DFT results

Formula & Space group & Method & Result \\
\hline
orthorhombic LaY$_{3}$Te$_{4}$ & Cmmm, orthorhombic & r2SCAN+rVV10 & energy above the convex hull 33 meV per atom; cohesive energy (E$_{coh}$) 5.02 eV/atom; total DOS at the Fermi energy 0.59 per eV per atom; bare linear specific-heat coefficient γ$_{b}$ 11.04 mJ/(mol K²); density 6.32 g/cm³; DFT+SOC formation energy -1.602 eV/atom \\
tetragonal BaYPt$_{2}$ & P4/mmm, tetragonal & DFT-r2SCAN & energy above the convex hull 74 meV per atom; cohesive energy (E$_{coh}$) 5.43 eV/atom; total DOS at the Fermi energy 0.44 per eV per atom; bare linear specific-heat coefficient γ$_{b}$ 4.12 mJ/(mol K²); density 10.49 g/cm³; DFT+SOC formation energy -0.993 eV/atom \\
tetragonal Ca$_{2}$Pt$_{4}$GaGe$_{3}$ & P$\bar{4}$m2, tetragonal & DFT-r2SCAN & energy above the convex hull 3 meV per atom; cohesive energy (E$_{coh}$) 5.01 eV/atom; total DOS at the Fermi energy 0.51 per eV per atom; bare linear specific-heat coefficient γ$_{b}$ 12.0 mJ/(mol K²); density 10.23 g/cm³; DFT+SOC formation energy -0.854 eV/atom \\
tetragonal MgPd$_{4}$Au$_{3}$ & I4/mmm, tetragonal & DFT-r2SCAN & energy above the convex hull 11 meV per atom; cohesive energy (E$_{coh}$) 3.87 eV/atom; total DOS at the Fermi energy 0.35 per eV per atom; bare linear specific-heat coefficient γ$_{b}$ 6.48 mJ/(mol K²); density 13.54 g/cm³; DFT+SOC formation energy -0.334 eV/atom \\
monoclinic MnCr$_{2}$Te$_{6}$ & C2/m, monoclinic & r2SCAN+rVV10 & energy above the convex hull 7 meV per atom; cohesive energy (E$_{coh}$) 3.28 eV/atom; total DOS at the Fermi energy 0.34 per eV per atom; bare linear specific-heat coefficient γ$_{b}$ 7.11 mJ/(mol K²); density 6.51 g/cm³; DFT+SOC formation energy -0.395 eV/atom \\
Hf2Co2Pt & P4/mbm & DFT-r2SCAN & energy above the convex hull 114 meV per atom; cohesive energy (E$_{coh}$) 6.12 eV/atom; total DOS at the Fermi energy 0.62 per eV per atom; bare linear specific-heat coefficient γ$_{b}$ 7.35 mJ/(mol K²); density 14.39 g/cm³; DFT+SOC formation energy -0.555 eV/atom \\
RbRhNpSe3 & P21/m & r2SCAN+rVV10 & energy above the convex hull 103 meV per atom; cohesive energy (E$_{coh}$) 4.52 eV/atom; total DOS at the Fermi energy 0.32 per eV per atom; bare linear specific-heat coefficient γ$_{b}$ 4.56 mJ/(mol K²); density 6.32 g/cm³; DFT+SOC formation energy -1.221 eV/atom \\
orthorhombic Fe$_{6}$CoRh$_{5}$ & Immm, orthorhombic & DFT-r2SCAN & energy above the convex hull 11 meV per atom; cohesive energy (E$_{coh}$) 5.21 eV/atom; total DOS at the Fermi energy 0.79 per eV per atom; bare linear specific-heat coefficient γ$_{b}$ 22.4 mJ/(mol K²); density 9.60 g/cm³ \\
tetragonal Ca$_{2}$CuZn$_{4}$Si$_{3}$ & P$\bar{4}$m2, tetragonal & DFT-r2SCAN & energy above the convex hull 61 meV per atom; cohesive energy (E$_{coh}$) 3.12 eV/atom; total DOS at the Fermi energy 0.24 per eV per atom; bare linear specific-heat coefficient γ$_{b}$ 5.7 mJ/(mol K²); density 4.67 g/cm³ \\
Zr2CoIr2CuAl2 & P-4m2 & DFT-r2SCAN & energy above the convex hull 34 meV per atom; cohesive energy (E$_{coh}$) 5.94 eV/atom; total DOS at the Fermi energy 0.47 per eV per atom; bare linear specific-heat coefficient γ$_{b}$ 8.88 mJ/(mol K²); density 10.05 g/cm³; DFT+SOC formation energy -0.750 eV/atom \\
Mg3Zr2Cu4 & P-3m1 & DFT-r2SCAN & energy above the convex hull 76 meV per atom; cohesive energy (E$_{coh}$) 3.65 eV/atom; total DOS at the Fermi energy 0.45 per eV per atom; bare linear specific-heat coefficient γ$_{b}$ 9.63 mJ/(mol K²); density 5.65 g/cm³ \\
CaNb2Ir2 & I4/mmm & DFT-r2SCAN & energy above the convex hull 0.0 meV per atom; cohesive energy (E$_{coh}$) 6.39 eV/atom; total DOS at the Fermi energy 0.53 per eV per atom; bare linear specific-heat coefficient γ$_{b}$ 6.30 mJ/(mol K²); density 9.84 g/cm³; DFT+SOC formation energy -0.553 eV/atom \\
monoclinic ZrCo$_{3}$Si$_{2}$ & C2/m, monoclinic & DFT-r2SCAN & energy above the convex hull 27 meV per atom; cohesive energy (E$_{coh}$) 5.46 eV/atom; total DOS at the Fermi energy 0.38 per eV per atom; bare linear specific-heat coefficient γ$_{b}$ 5.40 mJ/(mol K²); density 7.00 g/cm³ \\
monoclinic YbNbF$_{7}$ & P2$_{1}$/m, monoclinic & DFT-r2SCAN & energy above the convex hull 0.0 meV per atom; cohesive energy (E$_{coh}$) 5.31 eV/atom; total DOS at the Fermi energy 0.81 per eV per atom; bare linear specific-heat coefficient γ$_{b}$ 17.19 mJ/(mol K²); density 4.80 g/cm³; DFT+SOC formation energy -3.697 eV/atom \\
Hf2TiCu2Zn5 & P4/mbm & DFT-r2SCAN & energy above the convex hull 30 meV per atom; cohesive energy (E$_{coh}$) 3.49 eV/atom; total DOS at the Fermi energy 0.34 per eV per atom; bare linear specific-heat coefficient γ$_{b}$ 7.9 mJ/(mol K²); density 9.39 g/cm³; DFT+SOC formation energy -0.233 eV/atom \\
GaBi & P-1 & r2SCAN+rVV10 & energy above the convex hull 165 meV per atom; cohesive energy (E$_{coh}$) 2.62 eV/atom; total DOS at the Fermi energy 0.35 per eV per atom; bare linear specific-heat coefficient γ$_{b}$ 1.66 mJ/(mol K²); density 8.40 g/cm³; DFT+SOC formation energy 0.184 eV/atom \\
Ti5Rh2In4 & Pbam & DFT-r2SCAN & energy above the convex hull 0.0 meV per atom; cohesive energy (E$_{coh}$) 4.48 eV/atom; total DOS at the Fermi energy 0.48 per eV per atom; bare linear specific-heat coefficient γ$_{b}$ 12.4 mJ/(mol K²); density 7.67 g/cm³ \\
monoclinic Ca$_{3}$Rh$_{2}$Zn$_{4}$ & C2/m, monoclinic & DFT-r2SCAN & energy above the convex hull 70 meV per atom; cohesive energy (E$_{coh}$) 2.95 eV/atom; total DOS at the Fermi energy 0.35 per eV per atom; bare linear specific-heat coefficient γ$_{b}$ 7.38 mJ/(mol K²); density 5.33 g/cm³ \\
hexagonal Zr$_{5}$Pb$_{3}$Ge & P6$_{3}$/mcm, hexagonal & DFT-r2SCAN & energy above the convex hull 0.0 meV per atom; cohesive energy (E$_{coh}$) 5.11 eV/atom; total DOS at the Fermi energy 0.56 per eV per atom; bare linear specific-heat coefficient γ$_{b}$ 11.79 mJ/(mol K²); density 9.56 g/cm³; DFT+SOC formation energy -0.584 eV/atom \\
triclinic Sr$_{4}$Pt$_{9}$Al$_{24}$ & P$\bar{1}$, triclinic & DFT-r2SCAN & energy above the convex hull 0.0 meV per atom; cohesive energy (E$_{coh}$) 4.76 eV/atom; total DOS at the Fermi energy 0.30 per eV per atom; bare linear specific-heat coefficient γ$_{b}$ 26.3 mJ/(mol K²); density 6.96 g/cm³; DFT+SOC formation energy -0.855 eV/atom \\
orthorhombic Y$_{2}$NiRh$_{2}$ & Immm, orthorhombic & DFT-r2SCAN & energy above the convex hull 67 meV per atom; cohesive energy (E$_{coh}$) 5.41 eV/atom; total DOS at the Fermi energy 0.47 per eV per atom; bare linear specific-heat coefficient γ$_{b}$ 5.60 mJ/(mol K²); density 7.78 g/cm³ \\
TaV5W4 & P4/mmm & DFT-r2SCAN & energy above the convex hull 59 meV per atom; cohesive energy (E$_{coh}$) 6.38 eV/atom; total DOS at the Fermi energy 1.01 per eV per atom; bare linear specific-heat coefficient γ$_{b}$ 23.9 mJ/(mol K²); density 13.26 g/cm³; DFT+SOC formation energy -0.050 eV/atom \\
monoclinic Ca$_{2}$PdAg$_{3}$ & Cm, monoclinic & DFT-r2SCAN & energy above the convex hull 33 meV per atom; cohesive energy (E$_{coh}$) 3.18 eV/atom; total DOS at the Fermi energy 0.34 per eV per atom; bare linear specific-heat coefficient γ$_{b}$ 4.74 mJ/(mol K²); density 6.36 g/cm³ \\
hexagonal Mg$_{3}$Au$_{3}$Al$_{2}$ & P6$_{3}$/mcm, hexagonal & DFT-r2SCAN & energy above the convex hull 29 meV per atom; cohesive energy (E$_{coh}$) 3.34 eV/atom; total DOS at the Fermi energy 0.30 per eV per atom; bare linear specific-heat coefficient γ$_{b}$ 5.76 mJ/(mol K²); density 8.37 g/cm³; DFT+SOC formation energy -0.535 eV/atom \\